PtPd3Co4 (space group I4/mmm, #139) | PBEsol+SOC (remark: another spin order may be lower) | net moment 8.75 μB/formula unit
Sc4MnRu3 (space group I4/mmm, #139) | r2SCAN | M_tot 0.00 μB per formula unit
lacunar spinel GaTi4S8 | r2SCAN | magnetic moment 0.00 μB per formula unit
Ti6BAs2 (space group P-62m, #189) | r2SCAN | total magnetic moment 0.00 μB per formula unit
tantalum dioxide bromide (space group Cmcm, #63) | r2SCAN+rVV10 | net magnetic moment 0.00 μB/formula unit
Mg9V2O12 (space group C2/m) | r2SCAN | magnetic moment 0.00 μB per formula unit
GaV4S8 (space group F-43m, #216) | PBEsol | total spin moment 0.51 μB per formula unit
Ga2OSe2 (space group R-3m) | rev-vdW-DF2 | net magnetic moment 0.00 μB per formula unit